First-principles data

SiGe₂N₄ [P2₁/m] by DFT-PBE -> volume of the conventional unit cell 167.9 Å³, number of formula units Z 2